Computed values

Q: What does DFT-PBEsol give for Mo5Nb2Ti2 (Immm)?
A: The unit cell volume (Z = 2) is 284.0 Å³.

Q: What does DFT-r2SCAN give for Cd16PdTe16 (I-43m)?
A: The unit cell volume is 2261 Å³ and the number of atoms in the cell is 66.

Q: What does SevenNet-0 (machine-learned potential) give for Cr2MoNbC2 (P4mm)?
A: The unit cell volume (Z = 1) is 66.66 Å³ and the volume per atom is 11.11 Å³.

Task: estimate the DFT-r2SCAN result for TaAuO4 (P2_1/c).
Answer: volume of the conventional unit cell 147.5 Å³, number of atoms in the cell 12 and volume per atom 12.29 Å³

Q: What does optB88-vdW give for half-Heusler BiCoZr?
A: The cell volume is 240.4 Å³ and the number of atoms in the cell is 12.

Q: What does rev-vdW-DF2 give for GaCCl (P-3m1)?
A: The cell volume V (6 atoms) is 92.91 Å³.

Task: estimate the WC result for Pd2Ta (I4/mmm).
Answer: cell volume V (Z = 2) 93.42 Å³

Q: What does DFT-r2SCAN give for W2In6TeO18 (P321)?
A: The cell volume (27 atoms) is 332.6 Å³.

Task: estimate the HSE12s result for PbGe2Se3 (Cmcm).
Answer: unit cell volume 597.5 Å³ and number of atoms in the cell 24

Q: What does PET-OMAD-S+D3(BJ) (machine-learned potential) give for Al2In2As2SbP (Pm)?
A: The conventional cell volume (8 atoms) is 203.0 Å³.

Q: What does EAM (force field) give for AuCu3 (P-6m2)?
A: The cell volume V (4 atoms) is 54.09 Å³ and the volume per atom is 13.52 Å³.

Q: What does DFT-r2SCAN give for Cd2MgSe2Te (P3m1)?
A: The volume of the conventional unit cell (6 atoms) is 180.0 Å³.